DFT results

formula & space group & system & theory & remark & result & measured \\
\hline
tetragonal ReNCl$_{4}$ (rhenium nitride tetrachloride) & I4 & free carriers (electrons) & HSE06 with spin–orbit coupling & - & highest power factor over relaxation time (600 K) 12 ×10¹⁰ W/(m K² s); highest power factor over relaxation time (900 K) 14 ×10¹⁰ W/(m K² s) & - \\
Y2VO5 & C2/c & - & DFT-HSE06 & the magnetic order is undecided & net magnetic moment 0.12 μB/atom & - \\
akdalaite (Al$_{5}$O$_{7}$(OH)) & - & - & r²SCAN shifted to the HSE06 gap & - & onset of direct absorption at 1 per μm 7.29 eV; theoretical onset above band gap 0.34 eV; onset of direct absorption at 10 per μm 8.30 eV; direct absorption at 589 nm 0.00 per μm; efficiency of an ideal solar cell 0.5 μm thick by direct absorption 0.0 % & - \\
hexagonal MoSe$_{2}$(0001)/rhombohedral Ga$_{2}$O$_{3}$(0001) heterojunction & - & - & r²SCAN+rVV10 with HSE06 band edges & - & valence offset (film less substrate) 1.84 eV; conduction offset (film less substrate) -1.39 eV & - \\
cubic Ca$_{6}$SnO$_{8}$ & Fm$\bar{3}$m & interstitial oxygen & r²SCAN with HSE06 band edges & - & zero phonon line (hole capture at charge -1) 3.25 eV; relaxation energy (hole capture at charge -1) 2.24 eV; mean phonon energy (hole capture at charge -1) 35 meV; lower bound on the Huang Rhys factor (hole capture at charge -1) 64.8; classical barrier to nonradiative capture (hole capture at charge -1) 0.11 eV; emission peak if radiative (hole capture at charge -1) 1.01 eV & - \\
monoclinic Pt$_{6}$Si$_{5}$ & P2$_{1}$/m & - & DFT-PBEsol & - & resistivity rise at 300 K 0.35 % per K; resistivity at 77 K 8.9 μΩ cm; resistivity of 8nm wire along best of three axes at 300 K 30 μΩ cm; current weighted mean free path at 300 K 8.3 nm; Drude lifetime at 300 K 12 fs; electronic thermal conductivity by Wiedemann Franz at 300 K 17 W/(m K) & - \\
trigonal PtSeS & P3m1 & - & r²SCAN+rVV10 & - & rms displacement at 298 K (Pt, c) 0.086 Å; rms displacement at 298 K (Pt, perpendicular to c) 0.058 Å; rms displacement at 298 K (Se, c) 0.086 Å; rms displacement at 298 K (Se, perpendicular to c) 0.070 Å; rms displacement at 298 K (S, c) 0.088 Å; rms displacement at 298 K (S, perpendicular to c) 0.074 Å & - \\
orthorhombic LaSb$_{3}$O$_{9}$ & Cmcm & substitutional nitrogen impurity at the oxygen site, 8f site at (0, 0.16, 0.62), most favorable growth conditions for the defect & r²SCAN with HSE06 band edges & - & formation energy with Fermi level at valence band top (charge 0) 3.97 eV; formation energy with Fermi level at valence band top (charge -1) 6.38 eV & - \\
tetragonal MnAl$_{2}$Te$_{4}$ & I$\bar{4}$ & - & r²SCAN+rVV10 & - & distance to the next valence band of its spin 0.04 eV & - \\
Y5Si3C & P63/mcm & (10-10) surface, ending in Si over Y & DFT-r2SCAN & - & tensile surface stress averaged over directions 0.3 N/m & - \\
tetragonal ScHfFeCo & P4mm & - & DFT-r2SCAN & - & electrons per atom (filled shells, Sc 3d) 1.9; band centre from the Fermi level (filled shells, Sc 3d) -1.81 eV; electrons per atom (filled shells, Hf 5d) 3.2; band centre from the Fermi level (filled shells, Hf 5d) -2.41 eV; electrons per atom (filled shells, Fe 3d) 7.0; band centre from the Fermi level (filled shells, Fe 3d) -1.42 eV & - \\
MoFe3B4 & Cm & - & DFT-PBEsol & - & volume 8.5 Å³/atom & - \\
tetragonal Sc$_{4}$Zr$_{2}$ZnGaC$_{2}$ & I4/mmm & - & WC & - & density of states within about 0.4 eV of the Fermi level 0.451 states/eV per atom & - \\
orthorhombic PtGe$_{2}$ (platinum digermanide) & Pnnm & - & DFT-r2SCAN & - & theoretical band gap with spin-orbit coupling 0.00 eV & band gap 0 eV (metallic, no gap) \\
cubic scandium(III) oxide & Ia$\bar{3}$ & substitutional aluminum impurity at the scandium site neighboring an oxygen vacancy & DFT-r2SCAN & - & transition level above valence band (+2/+1) 3.01 eV; transition level above valence band (+1/0) 3.65 eV; transition level above valence band (0/-1) 4.57 eV & - \\
Li2SnWN4 & Pmn21 & - & DFT-r2SCAN & - & bulk modulus 87 GPa & - \\